First-principles data

hexagonal CuWSe$_{2}$ (P6$_{3}$mc) was studied in DFT-r2SCAN, where its cell volume V equals 143.3 Å³ and its number of atoms in the cell equals 8. Within DFT-r2SCAN, hexagonal SnAlZr$_{4}$N$_{2}$ (P-6m2) is found to have a unit cell volume of 134.6 Å³, a number of formula units Z of 1 and a volume per atom of 16.82 Å³. Within DFT-PBEsol, tetragonal Mg$_{2}$PdY$_{3}$ (P4/mmm) is found to have a unit cell volume (Z = 1) of 145.7 Å³ and a volume per atom of 24.28 Å³. wurtzite cadmium(II) sulfide was studied in DFT-PBEsol, where its volume of the conventional unit cell (Z = 2) equals 99.34 Å³. Within rev-vdW-DF2, monoclinic GaInCl$_{2}$Br$_{2}$ (C2/m) is found to have a cell volume of 324.9 Å³, a number of atoms in the cell of 12 and a volume per atom of 27.07 Å³. GeMoO4 (I41md) was studied in DFT-HSE06, where its volume of the unit cell (24 atoms) equals 247.2 Å³ and its volume per atom equals 10.30 Å³. Within HISS, CaAg4P2 (Cmmm) is found to have a volume of the unit cell of 259.3 Å³ and a number of atoms in the cell of 14. Within vdW-DF3-opt2, cubic BGO (I-43d) is found to have a volume of the unit cell (Z = 4) of 1169 Å³. Within DFT-PBEsol, trigonal InB$_{2}$P$_{2}$Sb (P3m1) is found to have a cell volume (Z = 1) of 107.3 Å³. Within DFT-PBEsol, CoRu (Pm-3m) is found to have a unit cell volume of 23.98 Å³ and a number of formula units Z of 1. monoclinic Ti$_{5}$ZrC$_{6}$ (C2/m) was studied in PET-MAD-S 1.6 (machine-learned potential), where its unit cell volume equals 257.5 Å³ and its number of atoms in the cell equals 24. Within DFT-r2SCAN, monoclinic BeSiAsP (Cc) is found to have a volume of the conventional unit cell of 284.3 Å³, a number of formula units Z of 4 and a volume per atom of 17.77 Å³. ZrCu2Hg (Fm-3m) was studied in PBEsol+SOC, where its unit-cell volume equals 249.1 Å³, its number of formula units Z equals 4 and its volume per atom equals 15.57 Å³. Ti2VCu (P42/mmc) was studied in BEEF-vdW, where its unit-cell volume equals 117.7 Å³ and its number of formula units Z equals 2. Sc5RuPd4 (P4/mmm) was studied in r²SCAN+rVV10, where its cell volume equals 173.3 Å³ and its number of atoms in the cell equals 10. Within SevenNet-l3i5 (machine-learned potential), ScAl3B2N6 (P3m1) is found to have a volume of the conventional unit cell (12 atoms) of 117.0 Å³. O3-lithium cobaltate was studied in optB88-vdW, where its volume of the conventional unit cell (hexagonal axes) equals 97.32 Å³, its number of atoms in the cell equals 12 and its volume per atom equals 8.110 Å³. Within DFT (LDA), tetragonal Ag$_{2}$Pt$_{4}$Mg$_{2}$B (I4/mmm) is found to have a unit cell volume of 264.0 Å³, a number of atoms in the cell of 18 and a volume per atom of 14.66 Å³. Within HSE03, hexagonal Mn$_{2}$CuAgO$_{4}$ (P-6m2) (remark: not the ground state) is found to have a conventional cell volume of 96.82 Å³ and a number of formula units Z of 1. Within r²SCAN+D4, orthorhombic silicon(IV) sulfide (Ibam) is found to have a cell volume (12 atoms) of 295.2 Å³. BaY2MgO5 (Pnma) was studied in DFT-HSE06, where its unit cell volume (36 atoms) equals 494.6 Å³. Within DFT-r2SCAN, monoclinic Rh$_{4}$Ge$_{3}$P (Pm) is found to have a unit cell volume (Z = 1) of 118.3 Å³ and a volume per atom of 14.79 Å³. SrCaBr4 (R-3m) was studied in DFT (LDA), where its unit-cell volume (hexagonal axes) equals 532.2 Å³, its number of formula units Z equals 3 and its volume per atom equals 29.56 Å³. Cu2SiH2S4 (Fmm2) was studied in HSEsol, where its unit cell volume equals 575.6 Å³, its number of formula units Z equals 4 and its volume per atom equals 15.99 Å³.